1. VHf$_{2}$ScC$_{4}$ in P2/m, monoclinic: PBEsol+DMFT electronic heat capacity coefficient γ 3.904 mJ/(mol K²)
2. AlTiRu in I4mm, tetragonal, +4.5% shear strain between [110] and [001]: PBEsol+DMFT electronic heat capacity coefficient γ 16.869 mJ/(mol K²)
3. Ni$_{5}$Co$_{3}$ in P4/mmm, tetragonal: PBEsol+DMFT electronic heat capacity coefficient γ 167.60 mJ/(mol K²)
4. CuNi$_{3}$Pt$_{2}$ in P4/mmm, tetragonal: PBEsol+DMFT electronic heat capacity coefficient γ 40.644 mJ/(mol K²)
5. Cu$_{2}$Ti$_{3}$O in P4$_{1}$32, cubic: PBEsol+DMFT electronic heat capacity coefficient γ 17.694 mJ/(mol K²)
6. Al$_{2}$Co$_{2}$SiGe in Imma, orthorhombic: PBEsol+DMFT electronic heat capacity coefficient γ 10.866 mJ/(mol K²)
7. WRuAl2 in I4/mmm, on the lattice of WRuNi2: PBEsol+DMFT electronic heat capacity coefficient γ 5.856 mJ/(mol K²)
8. Ta4W4CuRu in Cmmm: PBEsol+DMFT electronic heat capacity coefficient γ 10.90 mJ/(mol K²)
9. MoSnSSe$_{3}$ in Pm, monoclinic: PBEsol+DMFT electronic heat capacity coefficient γ 4.122 mJ/(mol K²)
10. AlNi$_{4}$Y in Cmmm, orthorhombic: PBEsol+DMFT electronic heat capacity coefficient γ 8.844 mJ/(mol K²) [expt.: AlNi4Y (Haucke compound, P6/mmm): Sommerfeld coefficient = 11.82 mJ/(mol K²) (polycrystal, low-temperature calorimetry)]
11. MoZrTi$_{2}$S$_{8}$ in P2/m, monoclinic, -2.25% uniaxial strain along [100], other dimensions held: PBEsol+DMFT electronic heat capacity coefficient γ 16.18 mJ/(mol K²)
12. MoSbO$_{5}$ in C2/c, monoclinic, at 4 GPa: PBEsol+DMFT electronic heat capacity coefficient γ 5.180 mJ/(mol K²)
13. GaPtTi in P6$_{3}$/mmc, hexagonal: PBEsol+DMFT electronic heat capacity coefficient γ 5.577 mJ/(mol K²)
14. 1T''-vanadium(IV) telluride (VTe2): PBEsol+DMFT electronic heat capacity coefficient γ 9.459 mJ/(mol K²)
15. CrVTa$_{10}$ in C2/m, monoclinic: PBEsol+DMFT electronic heat capacity coefficient γ 39.65 mJ/(mol K²)
16. AlZnNiZr in P$\bar{3}$m1, trigonal: PBEsol+DMFT electronic heat capacity coefficient γ 6.484 mJ/(mol K²)
17. FeLa in R$\bar{3}$m, rhombohedral: PBEsol+DMFT electronic heat capacity coefficient γ 26.30 mJ/(mol K²)
18. Au$_{8}$PtNi in P4/m, tetragonal: PBEsol+DMFT electronic heat capacity coefficient γ 19.32 mJ/(mol K²)
19. CoIr in P$\bar{6}$m2, hexagonal, (11$\bar{2}$0) facet, 5.3 Å film: PBEsol+DMFT electronic heat capacity coefficient γ 44.64 mJ/(mol K²)
20. Re$_{3}$V$_{3}$Sb$_{2}$ in R32, rhombohedral: PBEsol+DMFT electronic heat capacity coefficient γ 15.872 mJ/(mol K²)
21. GaAl$_{2}$Pd$_{3}$Zr$_{3}$ in Amm2, orthorhombic: PBEsol+DMFT electronic heat capacity coefficient γ 7.830 mJ/(mol K²)
22. Zr$_{5}$TiC$_{3}$ in R3, rhombohedral: PBEsol+DMFT electronic heat capacity coefficient γ 11.403 mJ/(mol K²)
23. Ni$_{2}$SrSi in Pmmn, orthorhombic, (100) facet, 6.0 Å film: PBEsol+DMFT electronic heat capacity coefficient γ 8.888 mJ/(mol K²)
24. InCo$_{2}$Ti in Fm$\bar{3}$m, cubic: PBEsol+DMFT electronic heat capacity coefficient γ 28.672 mJ/(mol K²)